We ran OFR2 on TaVB4 [P6/mmm] and found that its unit cell volume is 50.74 Å³ and its number of formula units Z is 1.
When InGaZnO₄ [R3m] is calculated with PBE+D3(BJ), the unit cell volume (hexagonal axes, 21 atoms) is 253.6 Å³ and the volume per atom is 12.08 Å³.
When Ga₄Al₂PBi₂Sb₃ [P1] is calculated with PET-OMat-S (machine-learned potential), the unit cell volume is 354.1 Å³ and the number of formula units Z is 1.
We ran PBEsol on Hg5Se4Te [I-4m2] and found that its unit cell volume (20 atoms) is 601.9 Å³.
We ran PET-MAD-S 1.6 (machine-learned potential) on Hf4BN3 [Pm-3m] and found that its unit cell volume is 97.60 Å³, its number of atoms in the cell is 8 and its volume per atom is 12.20 Å³.
When Na2U2S5 [Cmce] is calculated with r2SCAN, the unit cell volume is 809.3 Å³ and the number of formula units Z is 4.
We ran r2SCAN on Sc₂AuGa₃ [P3m1] and found that its unit cell volume (6 atoms) is 109.7 Å³.
We ran PET-OMat-S (machine-learned potential) on B1 InSe and found that its unit cell volume is 208.4 Å³ and its number of formula units Z is 4.
When Co₂GaSn [P4/mmm] is calculated with PBE, the unit cell volume (4 atoms) is 55.59 Å³ and the volume per atom is 13.90 Å³.
We ran r2SCAN on BaSr₂CaZr₂Ti₂O₁₂ [R3m] and found that its unit cell volume (hexagonal axes) is 797.4 Å³ and its number of atoms in the cell is 60.
We ran r2SCAN+D4 on HI [C2/c] and found that its unit cell volume is 937.0 Å³ and its number of atoms in the cell is 32.
When Zn₄Se₃Te [Pmm2] is calculated with rVV10, the unit cell volume is 195.0 Å³ and the number of atoms in the cell is 8.
When α-Ga2O3 [R-3c] is calculated with PET-OMAD-S (machine-learned potential), the unit cell volume (hexagonal axes) is 291.7 Å³ and the number of atoms in the cell is 30.
When CaLaNiCu [Amm2] is calculated with PBEsol, the unit cell volume is 177.9 Å³ and the number of formula units Z is 2.
We ran vdW-DF-cx on Mg₂IrPtCu₄ [I4/mmm] and found that its unit cell volume (16 atoms) is 215.1 Å³.
When ZrOS [I-4m2] is calculated with MACE-MPA-0 (machine-learned potential), the unit cell volume (Z = 4) is 231.3 Å³.